VFeLi4Te2O12 (P1) | HSE06 | maximum magnitude of the atomic-sphere moment μ(Fe) 4.01 μB